First-principles data

r²SCAN+rVV10 run on K3AgU3S8 (R-3m) finished: saturation magnetization = 0.17 T
WC run on VPt (P4/mmm) (remark: without LO-TO splitting) finished: highest Γ-point phonon frequency = 223 cm⁻¹
r²SCAN+rVV10 run on amorphous Sb41Te31Se28 (remark: a learned potential made the glass; its conductivities tend to be high) finished: Cahill minimum lattice thermal conductivity at 300 K = 0.25 W/mK, Cahill-Pohl lower limit to the thermal conductivity at high T = 0.26 W/mK, speed of sound (longitudinal) = 2.28 km s⁻¹, transverse sound speed cT = 1.24 km s⁻¹
r²SCAN+rVV10 run on HgNa2GeS4 (I-4) finished: hole effective mass mh* in the (001) plane = 1.9 m0, effective mass of holes in the c direction = 2.3 m0
HSE06 with spin–orbit coupling run on GeSb2Te4 (Pbam), electrons finished: highest power factor normalised by the relaxation time at 300 K = 8.7 ×10¹⁰ W/(m K² s), highest power factor normalised by the relaxation time at 600 K = 26 ×10¹⁰ W/(m K² s), highest power factor normalised by the relaxation time at 900 K = 44 ×10¹⁰ W/(m K² s)
DFT (r2SCAN) run on In2Pt3Sr (P6/mmm) finished: Re(ε) at 633 nm = -9.0, Im(ε) at 633 nm = 13
HSE06 with spin–orbit coupling run on In0.125Ga0.875N–Al0.3125Ga0.6875N heterointerface, coherently strained to (0001)-oriented GaN finished: conduction band lineup (Al0.3125Ga0.6875N measured from In0.125Ga0.875N) = 0.679 eV, computed Eg(In0.125Ga0.875N) = 2.75 eV, computed Eg(Al0.3125Ga0.6875N) = 3.80 eV
r²SCAN+rVV10 shifted to the HSE06 gap run on RbKPuCl6 (P-31c) finished: n(E ⊥ c) at 589 nm = 1.68, index of refraction for c-polarized light (589 nm) = 1.65